{"formula": "Sc3OsRuAu", "sg": "#139", "xc": "HSEsol", "density of states N(E) averaged over approximately EF ± 0.4 eV [states/eV per atom]": 0.308, "highest zone-center phonon frequency of the computed cell [1/cm]": 337.4, "enthalpy of mixing ΔH_mix from the P4/mmm end members Sc3Ru2Au and Sc3Os2Au [meV/atom]": -1.558}
{"formula": "Zr4Mo2In3C3", "sg": "#15", "xc": "DFT (r2SCAN)", "average net Bader charge per Zr atom [e]": 1.60, "average net Bader charge per Mo atom [e]": 0.67, "average net Bader charge per In atom [e]": -0.68, "average net Bader charge per C atom [e]": -1.90}
{"formula": "Ir (111) [Fm-3m] contact to B4C (010) [Cm]", "xc": "r2SCAN+rVV10 with HSE06 band edges", "remark": "this method failed a lab check: a barrier's change between two metals on one substrate", "n-type barrier height [eV]": 2.28, "p-type barrier height [eV]": 1.50}
{"formula": "RuRh2Ag", "sg": "#123", "xc": "SCAN", "enthalpy of formation [eV atom⁻¹]": 0.1}
{"formula": "Sc2Ti2CSb2", "sg": "I4/mmm", "xc": "DFT (r2SCAN)", "ħω_p [eV]": 2.22, "r.m.s. Fermi speed [×10⁵ m/s]": 2.56, "ρ·λ [×10⁻¹⁶ Ω m²]": 26.7, "minimum unscreened plasma frequency [eV]": 2.16, "maximum plasma frequency [eV]": 2.25, "ρλ product along the best axis [×10⁻¹⁶ Ω m²]": 26.0}
{"formula": "GdBiO3", "sg": "#148", "xc": "DFT (r2SCAN)", "in-plane (ab) hole effective mass [m_e]": 1.9, "hole effective mass along the c axis [m_e]": 21}
{"formula": "Mn2PtSb6", "sg": "#162", "xc": "DFT (r2SCAN)", "average net Bader charge per Mn atom [e]": 0.49, "average net Bader charge per Pt atom [e]": -0.79, "average net Bader charge per Sb atom [e]": -0.03}
{"formula": "CaPbIn2O6", "sg": "#146", "xc": "DFT (r2SCAN)", "convex hull distance ΔE_hull [meV/atom]": 25, "cohesive energy of the solid [eV atom⁻¹]": 4.56, "ρ_calc [g/cm^3]": 7.04, "E_form (SOC) [eV atom⁻¹]": -1.856}
{"formula": "TaMo3Se2S4Te2", "sg": "#8", "xc": "vdW-DF3-opt1", "remark": "doubtful: it includes the strain energy of another functional's geometry", "enthalpy of formation [eV atom⁻¹]": -0.8}
{"formula": "Hf2CuZn3", "sg": "Pmm2", "xc": "DFT (r2SCAN)", "ε′(633 nm)": -4.0, "imaginary permittivity ε″ at 633 nm": 17}
{"formula": "NdHO(100) surface", "sg": "#129", "case": "terminated by Nd2H2O2 over HO, from the bulk band edges", "xc": "DFT (r2SCAN)", "remark": "4f levels left out", "valence band maximum below the vacuum level [eV]": 4.1}
{"formula": "Nb2AuAl3", "sg": "P63/mmc", "xc": "DFT (r2SCAN)", "mean Bader atomic volume of niobium [Å³]": 17.5, "mean Bader atomic volume of gold [Å³]": 28.0, "mean Bader atomic volume of aluminum [Å³]": 9.8}